Simulation summary

rhombohedral Sr4Te3 (space group #166) was studied in B3LYP, where its volume of the unit cell (hexagonal axes) equals 898.6 Å³, its number of atoms in the cell equals 21 and its volume per atom equals 42.79 Å³.
Within PBE, cubic Al2W (space group #225) is found to have a volume of the unit cell of 227.6 Å³, a number of atoms in the cell of 12 and a volume per atom of 18.97 Å³.